{"compound": "CaAgGa2Al", "space_group": "I-4m2", "method": "DFT (r2SCAN)", "nearest neighbours (Ga–Ga) [Å]": 2.46, "nearest neighbours (Ag–Ga) [Å]": 2.62, "nearest neighbours (Ga–Al) [Å]": 2.62, "nearest neighbours (Ca–Ga) [Å]": 3.23}
{"compound": "orthorhombic GdScO3", "system": "+3% uniaxial strain along [100], other dimensions held", "method": "DFT (PBEsol)", "largest spin moment on one atom [μB]": 6.856, "uniaxial stress, positive in tension [GPa]": 9.067}
{"compound": "HfNi2Pt", "space_group": "P4/mmm", "method": "DFT (r2SCAN)", "bulk modulus [GPa]": 216}
{"compound": "SrZnAs2O7", "space_group": "P21/c", "method": "DFT (r2SCAN)", "electron mass (at 32° from [101]) [m_e]": 0.43, "electron mass (along b) [m_e]": 0.45, "electron mass (at 18° from [10−1]) [m_e]": 0.47}
{"compound": "AsPO5", "space_group": "P212121", "method": "DFT (r2SCAN)", "elastic constant (C44) [GPa]": 98.5, "elastic constant (C55) [GPa]": 102, "elastic constant (C66) [GPa]": 104}
{"compound": "Mg2NF", "space_group": "P-3m1", "method": "DFT (r2SCAN)", "net moment [μB/atom]": 0.0}
{"compound": "Pt2CdZn", "space_group": "P4/mmm", "method": "DFT (PBEsol)", "phonon-limited resistivity at 300 K [μΩ cm]": 3}
{"compound": "Zr2TiCu", "space_group": "P4/mmm", "method": "DFT (r2SCAN)", "volume [Å³/atom]": 19}
{"compound": "TiW4", "space_group": "C2/m", "method": "DFT (r2SCAN)", "states at Fermi level with spin-orbit coupling [per eV per atom]": 0.57, "cohesive energy with spin-orbit coupling [eV/atom]": 7.05}
{"compound": "MgNi4Ag", "space_group": "F-43m", "method": "DFT (r2SCAN)", "plasma frequency [eV]": 4.46, "rms Fermi velocity [×10⁵ m/s]": 4.11, "resistivity times mean free path [×10⁻¹⁶ Ω m²]": 11.0, "spin polarisation of current [%]": 13}
{"compound": "BaSrAuSi3", "space_group": "Fmmm", "method": "DFT (r2SCAN)", "resistivity times mean free path along worst axis [×10⁻¹⁶ Ω m²]": 166}
{"compound": "HfTiVTa2C5", "space_group": "Pm", "method": "TM", "density of states within about 0.4 eV of the Fermi level [states/eV per atom]": 0.324}
{"compound": "Cs2In3", "space_group": "I4/mmm", "system": "hole carriers", "method": "r²SCAN+SOC", "remark": "The undoped crystal's own electrons and holes change the coefficient by 10 μV/K or more up to 10²⁰ per cm³ at 300 K, up to 10²⁰ at 600 K and up to 10²⁰ at 900 K, and the second set's often at heavier doping and lower temperature too. Those values, of which some even have their sign reversed, hang on the overlap, and on giving electrons and holes the same relaxation time. r2SCAN can close a real gap. HSE06 gives these bands a gap of 0.16 eV", "Seebeck coefficient at 600 K (doping 1e+18 per cm³) [μV/K]": -76, "Seebeck coefficient at 600 K (doping 1e+19 per cm³) [μV/K]": -68, "Seebeck coefficient at 600 K (doping 1e+20 per cm³) [μV/K]": 43, "Seebeck coefficient at 600 K (doping 1e+21 per cm³) [μV/K]": 46}
{"compound": "Ge/AlAs0.75P0.25 on Ge(110)", "method": "HSE06+SOC", "hole barrier from the first layer into the second [eV]": 1.34, "calculated first layer's gap [eV]": 0.716, "calculated second layer's gap [eV]": 1.98}
{"compound": "Sc3In3UTe8", "space_group": "R-3m", "method": "r²SCAN+rVV10", "electrons per atom (filled shells, Sc 3d)": 1.7, "band centre from the Fermi level (filled shells, Sc 3d) [eV]": -2.42, "electrons per atom (filled shells, In 5s)": 1.8, "band centre from the Fermi level (filled shells, In 5s) [eV]": -3.61, "electrons per atom (filled shells, In 5p)": 1.2, "electrons per atom (filled shells, U 6d)": 2.4}
{"compound": "Sm2CoGa8", "space_group": "P4/mmm", "method": "DFT (r2SCAN)", "wavelength (dip in reflectance) [nm]": 480, "reflectance (dip in reflectance) [%]": 59}